Calculated properties

tetragonal Ta8Al (No. 139)
functional: HSE
E_form: -0.08 eV atom⁻¹

monoclinic ordered AgGaS1.5Te0.5 (No. 5)
functional: r²SCAN
softest optical mode frequency at q = 0 (negative if unstable): 24.29 cm^-1

tetragonal Mg2SiTe4 (No. 121)
functional: r2SCAN+rVV10 shifted to the HSE06 gap
no(589 nm): 2.69
refractive index at 589 nm for light polarized along c: 2.62

triclinic FeV2(PO4)3 (No. 2)
functional: r2SCAN+U
single-crystal elastic constant C11: 200 GPa
single-crystal elastic constant C12: 125 GPa
single-crystal elastic constant C13: 105 GPa
single-crystal elastic constant C22: 207 GPa
single-crystal elastic constant C23: 112 GPa
single-crystal elastic constant C33: 234 GPa

crystalline IrNi/a-Al2O3 gate stack, with 7 O/nm² at the interface
functional: r2SCAN with HSE06 band edges
remark: a learned potential made the glass; doubtful
hole barrier height: 2.151 eV

rhombohedral Ta2Nb2C3 (No. 166), m/n superlattice, m = 2, n = 2
functional: r²SCAN
density: 11.17 g/cm³
mean NN distance: 2.201 Å
a: 3.144 Å
unit-cell parameter c: 30.43 Å
average distance from Ta to its 3 nearest neighbors: 2.217 Å
average distance from Nb to its 3 nearest neighbors: 2.181 Å

rhombohedral Sr2AuO2Cl (No. 166)
functional: r²SCAN
electron density-of-states effective mass: 2.5 mₑ
electron effective density of states (Nc) at room temperature: 1e+20 per cm³
energy separation between the two lowest conduction bands: 1.94 eV
effective mass of holes: 10 mₑ
hole DOS mass mdh: 20 mₑ
effective density of states in the valence band at room temperature: 2.2e+21 per cm³

Y3Ge4 (001)/ZrB12 (100)
functional: r2SCAN+rVV10
work of interfacial separation: 2.60 J m-2
shortest distance across the interface: 2.05 Å
Φ(Y3Ge4) − Φ(ZrB12): -0.83 eV

tetragonal MnIr2Al3 (No. 123)
functional: r²SCAN
remark: doubtful
softest optical mode frequency at q = 0 (negative if unstable): 92.19 cm^-1

RbNaNpBr6 (P-31c)
functional: r2SCAN+rVV10
magnetic moment per atom: 0.33 μB per atom

tetragonal Ca2Mg2In2N (No. 141)
functional: r²SCAN
E_form: -0.63 eV atom⁻¹

trigonal PdTeS (No. 156)
functional: r2SCAN+rVV10
optical absorption per unit volume of a small spherical particle in water between 400 and 700 nm: 12 μm²/μm³
optical absorption per unit volume of a small spherical particle in water between 700 and 1350 nm: 3.2 μm²/μm³